1. HfO2 (space group P42/nmc): r2SCAN meta-GGA volume of the conventional unit cell (6 atoms) 66.54 Å³
2. Tl₅AgS₈ (space group P4̄, No. 81): r²SCAN+rVV10 volume of the unit cell 364.6 Å³, number of atoms in the cell 14
3. CaLa₃Ir₈ (space group R3m, No. 160): r2SCAN meta-GGA volume of the unit cell (hexagonal axes) 675.7 Å³, number of formula units Z 3
4. BiPS4 (space group Ibca): BEEF-vdW unit cell volume 2507 Å³, number of formula units Z 16
5. C6H6BrN5 (space group P21): r²SCAN+rVV10 unit cell volume (36 atoms) 398.9 Å³
6. KO₃Br (space group R3m, No. 160): DFT (PBE) volume of the unit cell (hexagonal axes) 284.1 Å³, number of atoms in the cell 15
7. SrCaTe2 (space group R-3m): MACE-MPA-0 (machine-learned potential) volume of the unit cell (hexagonal axes) 423.9 Å³, number of formula units Z 3
8. BeGeN2 (space group Pna21): r2SCAN meta-GGA unit cell volume 147.0 Å³, number of atoms in the cell 16
9. ZnPbF₆ (space group R3̄, No. 148): HSE06 hybrid DFT volume of the unit cell (hexagonal axes) 362.8 Å³, number of atoms in the cell 24
10. CaScNi₂Al₄ (space group Amm2, No. 38): r2SCAN meta-GGA conventional cell volume (16 atoms) 271.0 Å³
11. InGaAs2 (space group Cmmm): DFT (PBEsol) unit cell volume (16 atoms) 428.8 Å³
12. LaFe₂Sn₂ (space group I4/mmm, No. 139): SevenNet-l3i5 (machine-learned potential) unit cell volume 218.8 Å³, number of atoms in the cell 10